Simulation summary

- K3NaIrO6 [R-3c], 193Ir Mössbauer spectrum: r2SCAN meta-GGA Ir isomer shift relative to Ir metal 2.51 mm/s
- Sr13Ir2 [P-1], 193Ir Mössbauer spectrum: r2SCAN meta-GGA Ir isomer shift relative to Ir metal 2.88 mm/s
- Rb4IrF10 [I4/m], 193Ir Mössbauer spectrum: r2SCAN meta-GGA Ir isomer shift relative to Ir metal -0.68 mm/s
- CaLaIr2Ga [Imm2], 193Ir Mössbauer spectrum: r2SCAN meta-GGA Ir isomer shift relative to Ir metal 1.16 mm/s